tetragonal Li₂CN₂(101) on top of trigonal CaMg₂N₂(0001)
functional: r2SCAN+rVV10
W_sep: 0.68 J m-2
shortest interatomic distance across the interface: 2.17 Å
interface dipole potential: -0.77 eV